| Crystal | Space group | Functional | Result |
|---|---|---|---|
| NbV₂Ir₅ | Amm2 | DFT-r2SCAN | volume of the conventional unit cell (16 atoms) 228.5 Å³ |
| MnS | R3̄m | MS2 | volume of the conventional unit cell (hexagonal axes) 101.3 Å³; number of atoms in the cell 6; volume per atom 16.89 Å³ |
| Bi6Cu2ThO8Br8 | I4/mmm | HSE06+D3 | volume of the conventional unit cell 973.0 Å³; number of formula units Z 2; volume per atom 19.46 Å³ |
| Ga₇P₅As₂ | R3m | GFN1-xTB (tight binding) | volume of the conventional unit cell (hexagonal axes) 961.0 Å³; number of atoms in the cell 42; volume per atom 22.88 Å³ |
| Ca₂MnBr₆ | R3̄ | BEEF-vdW | volume of the conventional unit cell (hexagonal axes) 906.5 Å³; number of atoms in the cell 27 |
| TiVCo₂Sb₂ | P4̄m2 | DFT-PBEsol | volume of the conventional unit cell 96.78 Å³; number of formula units Z 1 |
| MoGa₃ | Pm3̄m | DFT-PBEsol | volume of the conventional unit cell (4 atoms) 60.14 Å³ |
| Au₂HfAl | Fm3̄m | DFT-r2SCAN | volume of the conventional unit cell 284.0 Å³; number of formula units Z 4 |
| rock salt ScAs | Fm3̄m | DFT-r2SCAN | volume of the conventional unit cell 164.3 Å³; number of formula units Z 4; volume per atom 20.54 Å³ |
| Sc₃Ga₅O₁₂ | Ia3̄d | HSE06+D3 | volume of the conventional unit cell (Z = 8) 1669 Å³ |
| LiPd₂Sn₆ | P4/mbm | DFT-r2SCAN | volume of the conventional unit cell 388.6 Å³; number of atoms in the cell 18 |
| CuAgCl2 | P-4m2 | DFT-PBEsol | volume of the conventional unit cell (Z = 1) 86.88 Å³ |